Computed values

| formula | space group | functional | result |
|---|---|---|---|
| Pt3CuZn4 | I4/mmm | r2SCAN | energy above the ground-state hull 6 meV/atom; atomisation energy per atom 3.86 eV atom⁻¹; density of states at the Fermi energy 0.23 per eV per atom; γ_band 4.40 mJ/(mol K²); theoretical density 13.68 g/cc; E_form (SOC) -0.486 eV atom⁻¹ |
| CuAgAl2 | P4/mmm | r2SCAN | energy above the ground-state hull 101 meV/atom; atomisation energy per atom 3.55 eV atom⁻¹; density of states at the Fermi energy 0.33 per eV per atom; γ_band 3.08 mJ/(mol K²); theoretical density 6.32 g/cc |
| Nb2Fe3Sn | P63/mmc | r2SCAN | energy above the ground-state hull 58 meV/atom; atomisation energy per atom 5.07 eV atom⁻¹; density of states at the Fermi energy 0.65 per eV per atom; γ_band 9.18 mJ/(mol K²); theoretical density 8.59 g/cc; E_form (SOC) -0.048 eV atom⁻¹ |
| VCrP4 | Cm | r2SCAN | energy above the ground-state hull 53 meV/atom; atomisation energy per atom 4.11 eV atom⁻¹; density of states at the Fermi energy 0.15 per eV per atom; γ_band 2.04 mJ/(mol K²); theoretical density 4.78 g/cc |
| SrAg2GaS4 | I-42m | r2SCAN | energy above the ground-state hull 11 meV/atom; atomisation energy per atom 3.72 eV atom⁻¹; density of states at the Fermi energy 0.42 per eV per atom; γ_band 8.00 mJ/(mol K²); theoretical density 4.78 g/cc |
| CaFe2Al2B | P4/mmm | r2SCAN | energy above the ground-state hull 126 meV/atom; atomisation energy per atom 4.31 eV atom⁻¹; density of states at the Fermi energy 0.45 per eV per atom; γ_band 6.30 mJ/(mol K²); theoretical density 3.97 g/cc |
| NbCrMn4 | F-43m | r2SCAN | energy above the ground-state hull 145 meV/atom; atomisation energy per atom 3.68 eV atom⁻¹; density of states at the Fermi energy 0.59 per eV per atom; γ_band 8.34 mJ/(mol K²); theoretical density 7.17 g/cc |
| BaRh2SnGe | I4mm | r2SCAN | energy above the ground-state hull 6 meV/atom; atomisation energy per atom 4.75 eV atom⁻¹; density of states at the Fermi energy 0.25 per eV per atom; γ_band 2.95 mJ/(mol K²); theoretical density 7.74 g/cc; E_form (SOC) -0.736 eV atom⁻¹ |
| SrNbP | P4/nmm | r2SCAN+rVV10 | energy above the ground-state hull 101 meV/atom; atomisation energy per atom 5.02 eV atom⁻¹; density of states at the Fermi energy 0.24 per eV per atom; γ_band 1.74 mJ/(mol K²); theoretical density 4.50 g/cc |
| MnFeOTe | P21/m | r2SCAN | energy above the ground-state hull 89 meV/atom; atomisation energy per atom 4.20 eV atom⁻¹; density of states at the Fermi energy 0.28 per eV per atom; γ_band 2.60 mJ/(mol K²); theoretical density 5.55 g/cc; E_form (SOC) -0.944 eV atom⁻¹ |
| CrFeNi2 | P4/mmm | r2SCAN | energy above the ground-state hull 83 meV/atom; atomisation energy per atom 4.37 eV atom⁻¹; density of states at the Fermi energy 0.48 per eV per atom; γ_band 4.56 mJ/(mol K²); theoretical density 8.19 g/cc |
| LaAuCd | P-62m | r2SCAN | energy above the ground-state hull 0.0 meV/atom; atomisation energy per atom 3.54 eV atom⁻¹; density of states at the Fermi energy 0.81 per eV per atom; γ_band 5.76 mJ/(mol K²); theoretical density 9.84 g/cc; E_form (SOC) -0.754 eV atom⁻¹ |